{"compound": "AgOsF₆", "space_group": "R3̄", "method": "r2SCAN", "effective mass of conduction electrons within the a–b plane [m₀]": 17, "electron effective mass along c [m₀]": 30}
{"compound": "Li2RaSiS4", "space_group": "I-42m", "method": "r2SCAN", "effective mass of conduction electrons within the a–b plane [m₀]": 0.49, "electron effective mass along c [m₀]": 0.41}